r²SCAN run on TaPd9Sb2 (P4/mmm) finished: mean Bader effective charge Q_B of Ta = 1.65 e, mean Bader effective charge Q_B of Pd = -0.30 e, mean Bader effective charge Q_B of Sb = 0.50 e
r²SCAN run on Na₅Pd₂Tl₅ (01-12) surface (R-3m) finished: surface energy σ = 0.4 J/m2
r2SCAN with spin–orbit coupling run on CuInS2 (Pna21), holes (remark: The undoped crystal's own electrons and holes change the coefficient by 10 μV/K or more up to 10¹⁹ per cm³ at 600 K and up to 10²⁰ at 900 K, and the second set's often at heavier doping and lower temperature too. Those values, of which some even have their sign reversed, hang on the gap, and on giving electrons and holes the same relaxation time. r2SCAN usually makes a gap too narrow. HSE06 gives these bands a gap of 1.21 eV) finished: S at carrier concentration 1e+18 cm⁻³ and T = 900 K = -176 μV/K, S at carrier concentration 1e+19 cm⁻³ and T = 900 K = 17 μV/K, S at carrier concentration 1e+20 cm⁻³ and T = 900 K = 337 μV/K, S at carrier concentration 1e+21 cm⁻³ and T = 900 K = 168 μV/K
r²SCAN run on C15 ScAl₂ (100) surface, top layer half a layer of Sc, then 2 Al finished: surface energy σ = 1.5 J/m2